According to DFT-r2SCAN, HfMg$_2$ [I4/mmm, No. 139] has an energy above hull of 82 meV/atom, a cohesive energy of 3.18 eV/atom, a states at Fermi level of 0.43 per eV per atom, an unenhanced Sommerfeld coefficient of 3.03 mJ/(mol K²), a density of 5.79 g/cm³ and a formation energy with spin-orbit coupling of 0.080 eV/atom. At the DFT-r2SCAN level, Ag$_5$Ba$_{12}$Rh$_2$ [C2/m, No. 12] shows an energy above hull of 44 meV/atom, a cohesive energy of 2.81 eV/atom, a states at Fermi level of 0.65 per eV per atom, an unenhanced Sommerfeld coefficient of 29.1 mJ/(mol K²) and a density of 4.71 g/cm³. According to DFT-r2SCAN, CaCuLaRh [Amm2, No. 38] has an energy above hull of 28 meV/atom, a cohesive energy of 4.27 eV/atom, a states at Fermi level of 0.60 per eV per atom, an unenhanced Sommerfeld coefficient of 5.68 mJ/(mol K²) and a density of 6.11 g/cm³. According to DFT-r2SCAN, CuInPdPt [I-4m2, No. 119] has an energy above hull of 0.0 meV/atom, a cohesive energy of 4.47 eV/atom, a states at Fermi level of 0.23 per eV per atom, an unenhanced Sommerfeld coefficient of 2.16 mJ/(mol K²), a density of 13 g/cm³ and a formation energy with spin-orbit coupling of -0.433 eV/atom. According to DFT-r2SCAN, La$_4$Ni$_3$Rh [Pmm2, No. 25] has an energy above hull of 6 meV/atom, a cohesive energy of 4.79 eV/atom, a states at Fermi level of 0.70 per eV per atom, an unenhanced Sommerfeld coefficient of 13.28 mJ/(mol K²) and a density of 7.54 g/cm³. According to DFT-r2SCAN, Ga$_9$Ni$_2$Sr$_3$ [Immm, No. 71] has an energy above hull of 114 meV/atom, a cohesive energy of 3.30 eV/atom, a states at Fermi level of 0.42 per eV per atom, an unenhanced Sommerfeld coefficient of 14.0 mJ/(mol K²) and a density of 6.01 g/cm³. At the DFT-r2SCAN level, TiTaB4 [P6/mmm] shows an energy above hull of 11 meV/atom, a cohesive energy of 7.16 eV/atom, a states at Fermi level of 0.22 per eV per atom, an unenhanced Sommerfeld coefficient of 3.18 mJ/(mol K²), a density of 8.56 g/cm³ and a formation energy with spin-orbit coupling of -0.928 eV/atom. According to DFT-r2SCAN, Ir$_2$Ni$_{15}$Sc$_2$ [R-3m, No. 166] has an energy above hull of 80 meV/atom, a cohesive energy of 5.00 eV/atom, a states at Fermi level of 0.98 per eV per atom, an unenhanced Sommerfeld coefficient of 43.7 mJ/(mol K²), a density of 9.71 g/cm³ and a formation energy with spin-orbit coupling of -0.158 eV/atom. According to DFT-r2SCAN, TiNb6Mo5 [Cmmm] has an energy above hull of 18 meV/atom, a cohesive energy of 6.05 eV/atom, a states at Fermi level of 0.91 per eV per atom, an unenhanced Sommerfeld coefficient of 25.8 mJ/(mol K²) and a density of 8.95 g/cm³. According to DFT-r2SCAN, Ag$_5$MgSc$_4$ [P4/mmm, No. 123] has an energy above hull of 11 meV/atom, a cohesive energy of 3.47 eV/atom, a states at Fermi level of 0.65 per eV per atom, an unenhanced Sommerfeld coefficient of 15.3 mJ/(mol K²) and a density of 6.30 g/cm³. According to DFT-r2SCAN, Ce$_2$Rh$_3$Sn$_5$ [Cmc2$_1$, No. 36] has an energy above hull of 0.0 meV/atom, a cohesive energy of 4.82 eV/atom, a states at Fermi level of 0.88 per eV per atom, an unenhanced Sommerfeld coefficient of 20.6 mJ/(mol K²), a density of 9.02 g/cm³ and a formation energy with spin-orbit coupling of -0.758 eV/atom. According to DFT-r2SCAN, SrPt5Si2 [Immm] has an energy above hull of 4 meV/atom, a cohesive energy of 5.82 eV/atom, a states at Fermi level of 0.31 per eV per atom, an unenhanced Sommerfeld coefficient of 5.84 mJ/(mol K²), a density of 13.62 g/cm³ and a formation energy with spin-orbit coupling of -0.843 eV/atom. According to r²SCAN+rVV10, Ag$_3$Cl$_8$Ir [C222, No. 21] has an energy above hull of 2 meV/atom, a cohesive energy of 2.97 eV/atom, a states at Fermi level of 0.32 per eV per atom, an unenhanced Sommerfeld coefficient of 9.0 mJ/(mol K²), a density of 4.64 g/cm³ and a formation energy with spin-orbit coupling of -0.678 eV/atom. At the DFT-r2SCAN level, NiPd$_2$Te$_2$ [Ibam, No. 72] shows an energy above hull of 21 meV/atom, a cohesive energy of 3.78 eV/atom, a states at Fermi level of 0.52 per eV per atom, an unenhanced Sommerfeld coefficient of 6.10 mJ/(mol K²), a density of 9.37 g/cm³ and a formation energy with spin-orbit coupling of -0.287 eV/atom. At the r²SCAN+rVV10 level, AsOPtSr$_4$ [I4mm, No. 107] shows an energy above hull of 83 meV/atom, a cohesive energy of 4.40 eV/atom, a states at Fermi level of 0.34 per eV per atom, an unenhanced Sommerfeld coefficient of 5.60 mJ/(mol K²), a density of 5.69 g/cm³ and a formation energy with spin-orbit coupling of -1.547 eV/atom. According to r²SCAN+rVV10, CuNi$_2$Te$_3$ [P2$_1$/m, No. 11] has an energy above hull of 75 meV/atom, a cohesive energy of 3.70 eV/atom, a states at Fermi level of 0.53 per eV per atom, an unenhanced Sommerfeld coefficient of 7.44 mJ/(mol K²), a density of 7.38 g/cm³ and a formation energy with spin-orbit coupling of -0.116 eV/atom. At the DFT-r2SCAN level, Ca$_8$IrPt$_2$ [Cm, No. 8] shows an energy above hull of 82 meV/atom, a cohesive energy of 3.70 eV/atom, a states at Fermi level of 0.42 per eV per atom, an unenhanced Sommerfeld coefficient of 10.9 mJ/(mol K²), a density of 4.61 g/cm³ and a formation energy with spin-orbit coupling of -0.477 eV/atom. At the DFT-r2SCAN level, Ca$_2$Pt$_3$Sn$_5$ [Cmc2$_1$, No. 36] shows an energy above hull of 0.0 meV/atom, a cohesive energy of 4.52 eV/atom, a states at Fermi level of 0.25 per eV per atom, an unenhanced Sommerfeld coefficient of 5.8 mJ/(mol K²), a density of 9.49 g/cm³ and a formation energy with spin-orbit coupling of -0.755 eV/atom. According to DFT-r2SCAN, Ag$_2$LaZn$_2$ [I4/mmm, No. 139] has an energy above hull of 81 meV/atom, a cohesive energy of 2.75 eV/atom, a states at Fermi level of 0.73 per eV per atom, an unenhanced Sommerfeld coefficient of 8.60 mJ/(mol K²) and a density of 7.61 g/cm³. At the DFT-r2SCAN level, Co$_2$LaSi$_4$ [Pnma, No. 62] shows an energy above hull of 36 meV/atom, a cohesive energy of 5.12 eV/atom, a states at Fermi level of 0.31 per eV per atom, an unenhanced Sommerfeld coefficient of 5.11 mJ/(mol K²) and a density of 5.87 g/cm³. At the r²SCAN+rVV10 level, BaBr$_6$Cs$_5$ [C2/m, No. 12] shows an energy above hull of 80 meV/atom, a cohesive energy of 3.21 eV/atom, a states at Fermi level of 0.36 per eV per atom, an unenhanced Sommerfeld coefficient of 10.2 mJ/(mol K²) and a density of 3.92 g/cm³. At the DFT-r2SCAN level, CaNiCu [Cm] shows an energy above hull of 53 meV/atom, a cohesive energy of 3.61 eV/atom, a states at Fermi level of 0.51 per eV per atom, an unenhanced Sommerfeld coefficient of 3.60 mJ/(mol K²) and a density of 4.93 g/cm³. At the DFT-r2SCAN level, Co$_2$Pt [Immm, No. 71] shows an energy above hull of 71 meV/atom, a cohesive energy of 5.10 eV/atom, a states at Fermi level of 0.98 per eV per atom, an unenhanced Sommerfeld coefficient of 6.93 mJ/(mol K²), a density of 13.84 g/cm³ and a formation energy with spin-orbit coupling of -0.048 eV/atom. According to DFT-r2SCAN, GeLaNRh [P4/nmm, No. 129] has an energy above hull of 0.0 meV/atom, a cohesive energy of 5.62 eV/atom, a states at Fermi level of 0.33 per eV per atom, an unenhanced Sommerfeld coefficient of 3.16 mJ/(mol K²) and a density of 7.88 g/cm³.